- Rb2MnH6 [Fm-3m]: r²SCAN magnetic transition temperature (MFA) 1.6 K, ΘCW -4.9 K, bandwidth of spin-wave excitations 0.56 meV, maximum spin wave speed c_max 0.37 km s⁻¹